Simulation summary

crystal; space group; system; method; remark; result
Cs3Er2NpS6; C2/m, No. 12; -; r2SCAN+rVV10; 4f levels left out; "energy above hull 6 meV/atom; density 5.59 g/cm³; net moment without 4f moments 0.00 μB per formula unit"
InSn3; Immm, No. 71; -; DFT (r2SCAN); -; "absorption of a small sphere in water (400 to 700 nm) 4.5 μm²/μm³; absorption of a small sphere in water (700 to 1350 nm) 1.9 μm²/μm³"
W(110) [Im-3m] on a Pd5B2(11-1) [C2/c] substrate; -; -; r2SCAN+rVV10; -; "work of separation 4.24 J/m²; shortest distance across 2.25 Å; contact potential 0.164 eV"
FePdAu; C2/m; -; DFT (r2SCAN); -; "magnetisation 0.92 T; spin polarisation at Fermi level -42 %"
HfSn4Se10; P-3m1, No. 164; -0.5% biaxial strain in the (0001) plane; HSE06@PBE; -; calculated band gap 1.18 eV
chalcopyrite Ga2AsP; -; conduction electrons; r2SCAN + spin-orbit coupling; -; "Seebeck coefficient at 600 K (doping 1e+18 per cm³) -609 μV/K; Seebeck coefficient at 600 K (doping 1e+19 per cm³) -413 μV/K; Seebeck coefficient at 600 K (doping 1e+20 per cm³) -230 μV/K; Seebeck coefficient at 600 K (doping 1e+21 per cm³) -91 μV/K"
C15H11CrNO3; P-1, No. 2; -; r2SCAN+rVV10 shifted to the HSE06 gap; -; "refractive index at 589 nm (at 32° from c) 1.88; refractive index at 589 nm (at 43° from b) 2.01; refractive index at 589 nm (at 39° from a) 2.12"
Sr2Ir(OH)8; P21/c; -; DFT (r2SCAN); -; "other spins edge below the valence band top 0.26 eV; other spins edge above the conduction band bottom 2.62 eV"
Ni2HfSb; P6_3/mmc, No. 194; -; DFT (r2SCAN); -; bulk modulus 165 GPa
SrAgAlGe2; I-4m2, No. 119; -; DFT (r2SCAN); -; "nearest neighbours (Ge–Ge) 2.57 Å; nearest neighbours (Ag–Ge) 2.65 Å; nearest neighbours (Al–Ge) 2.65 Å; nearest neighbours (Sr–Ge) 3.36 Å"
TaIr4Al5; P4/mmm, No. 123; -; DFT (r2SCAN); -; resistivity times mean free path along worst axis 26.5 ×10⁻¹⁶ Ω m²
MgRuGe2; Cmcm, No. 63; -; DFT (r2SCAN); -; "permittivity at 633 nm (ε1) 13; permittivity at 633 nm (ε2) 18"